First-principles data

Formula, Space group, Functional, Remark, Result
Bi2Pb3Te6, Fddd, r2SCAN+rVV10, -, net moment per formula unit 0.00 μB
Ba8O48SnSr8Ti15, I4mm, r2SCANh, -, net moment per formula unit 0.00 μB
K2O7Zn6, P42/mnm, DFT (r2SCAN), -, net magnetic moment 0.00 μB/formula unit
Ni6Ir, Cmcm, DFT (r2SCAN), the magnetic order is undecided, M_tot 5.01 μB per formula unit